Calculated properties

Crystal; Symmetry; Method; Remark; Result
fcc copper; -; PBEsol; -; "unit cell volume 45.37 Å³; number of atoms in the cell 4"
BaRuIn3; No. 221; r2SCAN; -; "unit cell volume 139.4 Å³; number of formula units Z 1"
Er2Si2O7; C2/m; HSE06; -; "unit cell volume 280.5 Å³; number of formula units Z 2"
Sr2CdWO6; No. 44; r2SCAN; -; unit cell volume (20 atoms) 279.0 Å³
Te2SO7; No. 31; r2SCAN+rVV10; -; unit cell volume (20 atoms) 285.0 Å³
AuAl; No. 193; PBEsol; -; "unit cell volume 223.0 Å³; number of formula units Z 6; volume per atom 18.59 Å³"
MgPtAu4; No. 174; r2SCAN; -; "unit cell volume (Z = 1) 101.9 Å³; volume per atom 16.99 Å³"
WAgGa2; No. 123; PBEsol; -; "unit cell volume 61.55 Å³; number of formula units Z 1"
CuCoF7; Imma; r2SCAN+U; -; "unit cell volume 462.6 Å³; number of atoms in the cell 36"
Cs4Hg3ZnIn4Te12; No. 15; r2SCAN; -; "unit cell volume 3916 Å³; number of atoms in the cell 96; volume per atom 40.79 Å³"
BaPt2Zn4; No. 139; HSE06; -; unit cell volume (Z = 2) 248.9 Å³
germanium-I; -; PBE+D3(BJ); -; unit cell volume (8 atoms) 186.1 Å³
hexagonal close-packed aluminum; -; optB88-vdW; -; "unit cell volume 33.78 Å³; number of atoms in the cell 2"
BaPtAl2; No. 63; PET-OMat-S (machine-learned potential); -; unit cell volume (Z = 4) 393.9 Å³
V2IrC; P63/mmc; r2SCAN; -; "unit cell volume (Z = 2) 91.04 Å³; volume per atom 11.38 Å³"
NiAuAg2; No. 160; HSEsol; doubtful; "unit cell volume (hexagonal axes) 187.2 Å³; number of formula units Z 3"
NaI; Fm-3m; revPBE+D3; -; "unit cell volume (Z = 4) 254.8 Å³; volume per atom 31.85 Å³"
Ga2NAs; No. 31; r2SCAN; -; "unit cell volume 130.5 Å³; number of atoms in the cell 8"
copper(I) phosphide; No. 221; HSE06; -; unit cell volume (Z = 1) 85.51 Å³
2H-copper indium oxide; -; SevenNet-0+D3(BJ) (machine-learned potential); -; "unit cell volume (8 atoms) 111.2 Å³; volume per atom 13.90 Å³"
FrCs4AgBi2; No. 166; r2SCAN+rVV10; -; unit cell volume (hexagonal axes, Z = 3) 1130 Å³
Ga4Al2As5Sb; No. 156; r2SCAN; -; unit cell volume (12 atoms) 286.2 Å³
chalcopyrite BeSnAs2; I-42d; r2SCAN; -; "unit cell volume 356.0 Å³; number of formula units Z 4"
TiNb3Co4Cu2; Amm2; r2SCAN; -; "unit cell volume 272.9 Å³; number of atoms in the cell 20"
MgSc3Ir2; No. 123; HSE06; -; "unit cell volume 116.9 Å³; number of atoms in the cell 6"
Ca8La; No. 139; r2SCAN; -; "unit cell volume 771.7 Å³; number of formula units Z 2"
Cd2SeTe; No. 160; bond-order (force field); -; "unit cell volume (hexagonal axes) 367.9 Å³; number of formula units Z 3"
ZrSnTaSe4Te2; No. 8; r2SCAN; -; "unit cell volume 526.5 Å³; number of atoms in the cell 18"
cesium monoantimonide; No. 216; LDA; -; unit cell volume (Z = 4) 591.4 Å³
SrGaAlS4; P4/nbm; PBEsol; -; "unit cell volume 320.6 Å³; number of atoms in the cell 14"
Zr2Rh3In; No. 164; r2SCAN; -; "unit cell volume (12 atoms) 207.5 Å³; volume per atom 17.29 Å³"
V3Sn; No. 63; r2SCAN; -; unit cell volume (16 atoms) 250.6 Å³